DFT results

Formula; Symmetry; System; Method; Remark; Energy difference ΔE with respect to the I-4 ordered configuration [meV per atom]
tetragonal InGaAlTe4; #113; ordering with P-4 symmetry, 33% of pairs unlike; r2SCAN meta-GGA; doubtful: it includes the strain energy of another functional's geometry; 7.682